Calculated properties

compound & symmetry & method & remark & result \\
\hline
L21 TbAu2In & - & r2SCAN meta-GGA & 4f levels left out & energy above hull (E_hull) 0.0 meV/atom; N(E_F) 0.38 per eV per atom; unenhanced Sommerfeld coefficient γ 3.52 mJ/(mol K²); density 13.19 g/cm^3; heat of formation with spin-orbit effects included -0.793 eV per atom \\
tetragonal La2NbRh4As3 & P-4m2, No. 115 & r2SCAN meta-GGA & - & energy above hull (E_hull) 93 meV/atom; crystal binding energy relative to isolated atoms 5.46 eV per atom; N(E_F) 0.33 per eV per atom; unenhanced Sommerfeld coefficient γ 7.7 mJ/(mol K²); density 8.90 g/cm^3 \\
tetragonal LaYAl & I4mm, No. 107 & r2SCAN meta-GGA & - & energy above hull (E_hull) 95 meV/atom; crystal binding energy relative to isolated atoms 4.12 eV per atom; N(E_F) 0.71 per eV per atom; unenhanced Sommerfeld coefficient γ 5.04 mJ/(mol K²); density 4.81 g/cm^3 \\
orthorhombic YCo2RhSi2 & Imma, No. 74 & r2SCAN meta-GGA & - & energy above hull (E_hull) 19 meV/atom; crystal binding energy relative to isolated atoms 5.52 eV per atom; N(E_F) 0.20 per eV per atom; unenhanced Sommerfeld coefficient γ 2.76 mJ/(mol K²); density 7.19 g/cm^3 \\
orthorhombic Cu2AgAu8 & Cmmm, No. 65 & r2SCAN meta-GGA & - & energy above hull (E_hull) 65 meV/atom; crystal binding energy relative to isolated atoms 3.44 eV per atom; N(E_F) 0.24 per eV per atom; unenhanced Sommerfeld coefficient γ 6.2 mJ/(mol K²); density 15.99 g/cm^3; heat of formation with spin-orbit effects included 0.020 eV per atom \\
tetragonal Hf4FeCo & I422, No. 97 & r2SCAN meta-GGA & - & energy above hull (E_hull) 88 meV/atom; crystal binding energy relative to isolated atoms 5.92 eV per atom; N(E_F) 0.74 per eV per atom; unenhanced Sommerfeld coefficient γ 10.44 mJ/(mol K²); density 12.76 g/cm^3; heat of formation with spin-orbit effects included -0.122 eV per atom \\
orthorhombic EuNiGe2 & Cmcm, No. 63 & r2SCAN meta-GGA & - & energy above hull (E_hull) 0.0 meV/atom; crystal binding energy relative to isolated atoms 4.31 eV per atom; N(E_F) 0.63 per eV per atom; unenhanced Sommerfeld coefficient γ 5.96 mJ/(mol K²); density 7.89 g/cm^3 \\
tetragonal Hf2PdAg3 & P4mm, No. 99 & r2SCAN meta-GGA & - & energy above hull (E_hull) 40 meV/atom; crystal binding energy relative to isolated atoms 4.48 eV per atom; N(E_F) 0.26 per eV per atom; unenhanced Sommerfeld coefficient γ 3.72 mJ/(mol K²); density 12.12 g/cm^3; heat of formation with spin-orbit effects included -0.245 eV per atom \\
tetragonal CaZrNi2 & P4/mmm, No. 123 & r2SCAN meta-GGA & - & energy above hull (E_hull) 102 meV/atom; crystal binding energy relative to isolated atoms 4.50 eV per atom; N(E_F) 0.63 per eV per atom; unenhanced Sommerfeld coefficient γ 5.96 mJ/(mol K²); density 5.64 g/cm^3 \\
hexagonal SrLa2Cu6 & P6/mmm, No. 191 & r2SCAN meta-GGA & - & energy above hull (E_hull) 28 meV/atom; crystal binding energy relative to isolated atoms 3.80 eV per atom; N(E_F) 0.61 per eV per atom; unenhanced Sommerfeld coefficient γ 12.87 mJ/(mol K²); density 6.54 g/cm^3 \\
Fe6Pd12Cu & R-3 & r2SCAN meta-GGA & - & energy above hull (E_hull) 47 meV/atom; crystal binding energy relative to isolated atoms 4.38 eV per atom; N(E_F) 0.61 per eV per atom; unenhanced Sommerfeld coefficient γ 27.2 mJ/(mol K²); density 10.39 g/cm^3 \\
orthorhombic Zn3In5 & Cmmm, No. 65 & r2SCAN meta-GGA & - & energy above hull (E_hull) 130 meV/atom; crystal binding energy relative to isolated atoms 1.93 eV per atom; N(E_F) 0.37 per eV per atom; unenhanced Sommerfeld coefficient γ 6.88 mJ/(mol K²); density 7.29 g/cm^3 \\
NiRuIrPt & P4mm & r2SCAN meta-GGA & - & energy above hull (E_hull) 54 meV/atom; crystal binding energy relative to isolated atoms 5.98 eV per atom; N(E_F) 0.90 per eV per atom; unenhanced Sommerfeld coefficient γ 8.48 mJ/(mol K²); density 16.89 g/cm^3; heat of formation with spin-orbit effects included -0.041 eV per atom \\
tetragonal Sc2MgPd2 & P4/mbm, No. 127 & r2SCAN meta-GGA & - & energy above hull (E_hull) 0.0 meV/atom; crystal binding energy relative to isolated atoms 4.33 eV per atom; N(E_F) 0.80 per eV per atom; unenhanced Sommerfeld coefficient γ 9.40 mJ/(mol K²); density 5.67 g/cm^3 \\
LaGaGe2 & P-3m1 & r2SCAN meta-GGA & - & energy above hull (E_hull) 64 meV/atom; crystal binding energy relative to isolated atoms 4.21 eV per atom; N(E_F) 0.53 per eV per atom; unenhanced Sommerfeld coefficient γ 4.96 mJ/(mol K²); density 6.33 g/cm^3 \\
orthorhombic MgRu6Si5 & Immm, No. 71 & r2SCAN meta-GGA & - & energy above hull (E_hull) 0.0 meV/atom; crystal binding energy relative to isolated atoms 5.87 eV per atom; N(E_F) 0.21 per eV per atom; unenhanced Sommerfeld coefficient γ 6.1 mJ/(mol K²); density 8.50 g/cm^3 \\
Na4Mn3CrSe8 & R-3m & r2SCAN meta-GGA & - & energy above hull (E_hull) 2 meV/atom; crystal binding energy relative to isolated atoms 3.39 eV per atom; N(E_F) 0.32 per eV per atom; unenhanced Sommerfeld coefficient γ 12.3 mJ/(mol K²); density 4.60 g/cm^3 \\
hexagonal Ta4InSnC2 & P-6m2, No. 187 & r2SCAN meta-GGA & - & energy above hull (E_hull) 110 meV/atom; crystal binding energy relative to isolated atoms 7.00 eV per atom; N(E_F) 0.40 per eV per atom; unenhanced Sommerfeld coefficient γ 7.60 mJ/(mol K²); density 13.08 g/cm^3; heat of formation with spin-orbit effects included -0.419 eV per atom \\
hexagonal Sm2Mn12P7 & P-6, No. 174 & r2SCAN meta-GGA & - & energy above hull (E_hull) 0.0 meV/atom; N(E_F) 0.51 per eV per atom; unenhanced Sommerfeld coefficient γ 25.2 mJ/(mol K²); density 6.44 g/cm^3; net moment of the non-4f electrons 0.00 μB per formula unit \\
La12Ni5Zn & Immm & r2SCAN meta-GGA & - & energy above hull (E_hull) 8 meV/atom; crystal binding energy relative to isolated atoms 4.21 eV per atom; N(E_F) 0.85 per eV per atom; unenhanced Sommerfeld coefficient γ 36.2 mJ/(mol K²); density 6.59 g/cm^3 \\
AgHg2TcF6 & P2/m & r2SCAN meta-GGA & - & energy above hull (E_hull) 0.0 meV/atom; crystal binding energy relative to isolated atoms 3.28 eV per atom; N(E_F) 0.14 per eV per atom; unenhanced Sommerfeld coefficient γ 3.4 mJ/(mol K²); density 6.59 g/cm^3; heat of formation with spin-orbit effects included -1.738 eV per atom \\
tetragonal ScNb2Ni9 & P4/mmm, No. 123 & r2SCAN meta-GGA & - & energy above hull (E_hull) 64 meV/atom; crystal binding energy relative to isolated atoms 5.15 eV per atom; N(E_F) 1.10 per eV per atom; unenhanced Sommerfeld coefficient γ 31.1 mJ/(mol K²); density 8.62 g/cm^3 \\
monoclinic Ba7RhAu4 & Cm, No. 8 & r2SCAN meta-GGA & - & energy above hull (E_hull) 30 meV/atom; crystal binding energy relative to isolated atoms 3.36 eV per atom; N(E_F) 0.68 per eV per atom; unenhanced Sommerfeld coefficient γ 19.2 mJ/(mol K²); density 6.58 g/cm^3; heat of formation with spin-orbit effects included -0.566 eV per atom \\
orthorhombic Sr2Pd3Sn4 & Fmmm, No. 69 & r2SCAN meta-GGA & - & energy above hull (E_hull) 125 meV/atom; crystal binding energy relative to isolated atoms 3.82 eV per atom; N(E_F) 0.49 per eV per atom; unenhanced Sommerfeld coefficient γ 10.35 mJ/(mol K²); density 7.40 g/cm^3; heat of formation with spin-orbit effects included -0.606 eV per atom \\